DFT results

formula; symmetry; system; method; remark; result
3R-NbS2; -; -; GFN1-xTB (tight binding); doubtful: it relaxed to a cell whose proportions differ from the given one's by over 8%; "DOS near EF (about ±0.4 eV) 0.992 states/eV per atom; elastic stiffness constant C11 106.0 GPa; elastic stiffness constant C12 40.87 GPa; elastic stiffness constant C13 22.45 GPa; elastic stiffness constant C33 159.5 GPa; elastic stiffness constant C44 -18.58 GPa"
Ag2SnAsSe4; P1; neutral Ag vacancy (site 1 of 2), 32-atom cell; optB88-vdW; doubtful: the cells may differ in a second way, such as a distortion that only some of them made, so their differences needn't come from the stated change; DOS near EF (about ±0.4 eV) 0.315 states/eV per atom
MnFe5Ni; R3m; Co substituting for Fe (site 4 of 5), 20% Co; r2SCAN meta-GGA; -; "DOS near EF (about ±0.4 eV) 0.799 states/eV per atom; spin polarization around the Fermi energy -60.37 %; total spin moment ms of the cell 17.2 μ_B; maximum atom-resolved spin moment 3.380 μ_B"
orthorhombic PdPb4; Ccce, No. 68; -; OFR2; -; DOS near EF (about ±0.4 eV) 0.471 states/eV per atom
monoclinic ordered Zn0.5Cd0.5SbP; Pm, No. 6; 2 + 2 superlattice; HSE06 hybrid DFT; -; DOS near EF (about ±0.4 eV) 0.283 states/eV per atom
tetragonal Mg2Ir5CuB2; P4/mbm, No. 127; substitutional platinum impurity at the iridium site (Pt_Ir) (4-fold site), 1 in 20; DFT (PBEsol); doubtful; DOS near EF (about ±0.4 eV) 0.478 states/eV per atom
hexagonal ZrCo6P4; P-6m2, No. 187; +2.4% biaxial strain in the (10-10) plane; MS0; -; DOS near EF (about ±0.4 eV) 0.681 states/eV per atom
monoclinic Ni10HgAu; C2/m, No. 12; +6.75% shear strain between [010] and [100]; optB88-vdW; -; "DOS near EF (about ±0.4 eV) 1.507 states/eV per atom; spin polarization around the Fermi energy -53.16 %; maximum atom-resolved spin moment 0.521 μ_B"
CsCl-type VRu; -; substitutional nickel impurity at the vanadium site (Ni_V), 1 in 16; r2SCAN meta-GGA; -; DOS near EF (about ±0.4 eV) 1.221 states/eV per atom
monoclinic Ti3Se5; C2/c, No. 15; -; GFN1-xTB (tight binding); -; DOS near EF (about ±0.4 eV) 2.430 states/eV per atom
tetragonal Nb4NiAs; P4/mcc, No. 124; -; mTASK; -; DOS near EF (about ±0.4 eV) 0.757 states/eV per atom
monoclinic WTiSn2S8; C2/m, No. 12; -; r2SCAN+D3(BJ)-ATM; -; DOS near EF (about ±0.4 eV) 0.393 states/eV per atom
monoclinic La3Au8In3; C2/m, No. 12; neutral indium antisite on the lanthanum site (In_La) (18-fold site), 28-atom cell; WC; -; DOS near EF (about ±0.4 eV) 0.482 states/eV per atom
trigonal Nb10Si7; P-31m, No. 162; -; HSE06 hybrid DFT; -; "DOS near EF (about ±0.4 eV) 0.376 states/eV per atom; G_VRH 118.0 GPa; E_Hill 297.3 GPa; elastic stiffness constant C11 394.2 GPa; elastic stiffness constant C12 125.4 GPa; elastic stiffness constant C13 108.9 GPa"
AlB2-type LuB2; P6/mmm, No. 191; -; PBEsol+SOC; -; DOS near EF (about ±0.4 eV) 0.289 states/eV per atom
Hf2NbSnS8; P2/m; As substituting for S (next to 1 Hf and 2 Sn), 1 in 16; rVV10; -; DOS near EF (about ±0.4 eV) 0.253 states/eV per atom